DFT results

Co3Pd (Pm-3m) by r²SCAN → conventional cell volume (Z = 1) 48.00 Å³, volume per atom 12.00 Å³
hexagonal Ti$_{3}$Mn$_{3}$BP$_{2}$ (P$\bar{6}$2m) by r²SCAN → cell volume (9 atoms) 109.4 Å³
monoclinic TaOBr$_{2}$ (C2/m) by r²SCAN+D4 → volume of the unit cell (Z = 4) 368.8 Å³, volume per atom 23.05 Å³
monoclinic CuSi$_{2}$P$_{3}$ (Cc) by HSE06 → unit-cell volume (24 atoms) 430.6 Å³
Pt2AlSbO8 (Imm2) by r²SCAN → cell volume 253.2 Å³, number of formula units Z 2
orthorhombic W$_{2}$NiCu (Pbcm) by r²SCAN → unit cell volume 865.9 Å³, number of formula units Z 16, volume per atom 13.53 Å³
rhombohedral Zn$_{8}$InTi$_{7}$F$_{48}$ (R$\bar{3}$) by r²SCAN0 → conventional cell volume (hexagonal axes, Z = 3) 2529 Å³
LiCm2OsO6 (P21/c) by r²SCAN → volume of the unit cell 239.2 Å³, number of atoms in the cell 20
trigonal GaAlN$_{2}$ (P3m1) by r²SCAN → conventional cell volume 43.60 Å³, number of atoms in the cell 4
rhombohedral MgSe$_{2}$ (R$\bar{3}$m) by AM05 → unit-cell volume (hexagonal axes, 9 atoms) 222.8 Å³, volume per atom 24.75 Å³
triclinic Hf$_{2}$Sn$_{2}$SeS$_{7}$ (P1) by PBEsol → volume of the unit cell 242.6 Å³, number of atoms in the cell 12
orthorhombic InAl$_{3}$P$_{4}$ (Amm2) by CHGNet 0.3.0 (machine-learned potential) → unit cell volume 350.3 Å³, number of formula units Z 2, volume per atom 21.89 Å³
monoclinic B$_{4}$N$_{2}$AsP (Pm) by GFN1-xTB (tight binding) → cell volume V (Z = 1) 73.30 Å³
orthorhombic SrTiSi$_{2}$ (Pmc2$_{1}$) by PET-OMAD-S (machine-learned potential) → conventional cell volume (8 atoms) 172.3 Å³
tetragonal TiNbO$_{4}$ (I$\bar{4}$m2) by PBE → unit cell volume (12 atoms) 150.4 Å³
tetragonal MnPS$_{4}$ (I$\bar{4}$) by r²SCAN → unit cell volume (12 atoms) 274.7 Å³
monoclinic Co$_{2}$Pt$_{3}$Ni (C2/m) by SevenNet-0 (machine-learned potential) → cell volume (12 atoms) 163.4 Å³
2H-WTe2 (P63/mmc) by LDA → volume of the conventional unit cell 145.3 Å³, number of formula units Z 2
rhombohedral Al$_{2}$PAs (R3m) by RPBE → unit cell volume (hexagonal axes) 272.1 Å³, number of formula units Z 3
MnZn3 (Pm-3m) by PBE (remark: not the ground state) → cell volume (4 atoms) 55.17 Å³
CsRbHgTe (F-43m) by r²SCAN → cell volume 688.3 Å³, number of formula units Z 4, volume per atom 43.02 Å³
trigonal Tl$_{3}$InS$_{2}$ (P3m1) by r²SCAN+rVV10 → unit cell volume (Z = 1) 170.0 Å³
layered LiRhO2 (R-3m) by PBEsol → unit cell volume (hexagonal axes, Z = 3) 112.0 Å³, volume per atom 9.331 Å³
InBN2 (R3m) by r²SCAN+SOC → unit cell volume (hexagonal axes, 12 atoms) 126.5 Å³, volume per atom 10.55 Å³